Simulation summary

When AcPd2Zn2 in I4/mmm is calculated with r²SCAN, the net moment is 0.00 μB/formula unit.

When CoPd4Al5 in P4/mmm, #123 is calculated with WC, the net moment is 0.63 μB/formula unit.

When NiMn2O4 in Fd-3m is calculated with r²SCAN, the net moment is 6.00 μB/formula unit.

We ran r²SCAN+rVV10 on Fe2PdS4 in P4_122, #91 and found that its net moment is 0.97 μB/formula unit.